Simulation summary

* tetragonal InNbZr<sub>2</sub> [P4/mmm]: MACE-MPA-0 (machine-learned potential) conventional cell volume 85.86 Å³, number of formula units Z 1, volume per atom 21.47 Å³
* Al2Pb [I4/mmm]: r2SCAN conventional cell volume 131.8 Å³, number of atoms in the cell 6
* tetragonal BaF<sub>5</sub>IPb<sub>2</sub> [P4/nmm]: PET-OMat-S+D3(BJ) (machine-learned potential) conventional cell volume 368.9 Å³, number of formula units Z 2, volume per atom 20.50 Å³
* tetragonal Pb<sub>2</sub>SSe [P4/nmm]: LDA conventional cell volume 206.4 Å³, number of formula units Z 2
* orthorhombic Cd<sub>2</sub>HgS<sub>2</sub>Se [Imm2]: Stillinger-Weber (force field) conventional cell volume (Z = 2) 310.5 Å³, volume per atom 25.87 Å³
* monoclinic AsCl<sub>2</sub>IZn<sub>3</sub> [Pm]: PBEsol+D3(BJ) conventional cell volume 178.5 Å³, number of formula units Z 1, volume per atom 25.49 Å³
* Hf2NbB4 [Immm]: MS0 conventional cell volume 155.1 Å³, number of atoms in the cell 14
* inverse Heusler CoFe<sub>2</sub>Ge: PET-OMat-S (machine-learned potential) conventional cell volume (16 atoms) 186.7 Å³
* hexagonal MgRh<sub>6</sub>Si<sub>4</sub> [P-6m2]: HSE06 conventional cell volume 152.2 Å³, number of atoms in the cell 11
* rhombohedral N<sub>3</sub>ReSr [R3c]: r2SCAN conventional cell volume (hexagonal axes) 388.5 Å³, number of formula units Z 6, volume per atom 12.95 Å³
* monoclinic Cs<sub>3</sub>I<sub>3</sub>O<sub>8</sub> [Cm]: r2SCAN+rVV10 conventional cell volume (Z = 2) 582.7 Å³, volume per atom 20.81 Å³
* orthorhombic Ni<sub>6</sub>RhZn [Fmmm]: r2SCAN conventional cell volume 361.3 Å³, number of atoms in the cell 32, volume per atom 11.29 Å³